First-principles data

La2GaN3 (#15) / DFT (r2SCAN) / elastic stiffness constant C44 75.8 GPa / elastic stiffness constant C55 82.0 GPa / elastic stiffness constant C66 37.3 GPa / elastic stiffness constant C15 -18.5 GPa / elastic stiffness constant C25 -8.2 GPa / elastic stiffness constant C35 1.3 GPa
MnPd2F8 (#15) / r²SCAN+U / elastic stiffness constant C46 0.2 GPa
CdMnOS (#129) / PBEsol+DMFT (remark: not the ground state) / highest long-lived on-site d-electron moment in the paramagnetic (PM) phase 4.697 μ_B / instantaneous d-shell moment (maximum over sites) 4.728 μ_B
LuPd2Si2 (#139) / vdW-DF-cx / density of electronic states g(E) within roughly 0.4 eV on either side of the Fermi level 0.488 states/eV per atom
CsNa2LiH4 (#63) / r²SCAN shifted to the HSE06 gap / threshold energy for direct absorption of 1 per micrometer 4.20 eV / computed optical absorption onset relative to E_g 0.04 eV / threshold energy for direct absorption of 10 per micrometer 5.06 eV / coefficient of direct absorption for 589 nm light 0.00 per μm / ideal solar conversion efficiency of a 0.5 micron thick PV cell without phonon-assisted absorption 0.0 %
Mn3Sb4(N2H4)2(OH)2S8 (#2) / r²SCAN+rVV10 and PBEsol+U / high-frequency dielectric constant 6.62 / ε_ion 7.64 / real part of the refractive index 2.57 / n_max − n_min 0.431 / R (below E_g) 0.194 / electronic contribution to the polarizability 71.3 Å³ per formula unit
Sr(OH)Br·4H2O (#2) / r²SCAN+rVV10 / E_above_hull 0.0 meV/atom / cohesive energy 3.80 eV/atom / crystal density 2.62 g/cc
Cu2CrF6 (#58) / r²SCAN+U / computed VBM–CBM gap 0.0 eV
Cs2CdGe3S8 (#19) / BEEF-vdW / enthalpy of formation -0.7 eV/atom
In2Ga2Al2SbAs5 (#1) / SCAN0 (remark: doubtful: it includes the strain energy of another functional's geometry) / excess enthalpy over a mechanical mixture of Cc InGaAlAs3 and Cc InGaAlSb3 8.592 meV/atom
Zr5Ru3 (#123), [110] axis strained uniaxially by -2.25% / hybrid DFT (HSE06) (remark: without LO-TO splitting) / highest optical phonon frequency at Γ 264 cm-1
Pd2Ag (#139) / DFT (r2SCAN) / imaginary part of the dielectric constant due to interband transitions at 0.5 eV 53 / imaginary part of the dielectric constant due to interband transitions at 0.75 eV 48 / imaginary part of the dielectric constant due to interband transitions at 1 eV 37 / imaginary part of the dielectric constant due to interband transitions at 1.25 eV 26 / imaginary part of the dielectric constant due to interband transitions at 1.5 eV 24 / imaginary part of the dielectric constant due to interband transitions at 2 eV 16